Computed values

[DFT-LDA] ordered Al0.75Ga0.25N (space group Pm): conventional cell volume (8 atoms) = 83.38 Å³
[PET-OMat-S (machine-learned potential)] RuRh2Ga3 (space group P4/mmm): conventional cell volume = 83.67 Å³, number of formula units Z = 1
[r²SCAN+D3(BJ)] VPt3S3Se5 (space group P3m1): conventional cell volume (12 atoms) = 241.6 Å³
[PBEsol+U] Ba2CrNbO6 (space group Fm-3m) (remark: not the ground state): conventional cell volume (Z = 4) = 520.6 Å³
[HSE06 hybrid DFT] AgSeO3 (space group P2_1/m): conventional cell volume (20 atoms) = 253.6 Å³
[PET-OMAD-S+D3(BJ) (machine-learned potential)] MoSi2-type FeAl2 (space group I4/mmm): conventional cell volume = 72.25 Å³, number of atoms in the cell = 6
[r2SCAN meta-GGA] CuZnAl4Sb5 (space group I-4): conventional cell volume (Z = 2) = 590.9 Å³, volume per atom = 26.86 Å³
[r²SCAN+rVV10] CdAl2Se4 (space group Fd-3m): conventional cell volume (56 atoms) = 1267 Å³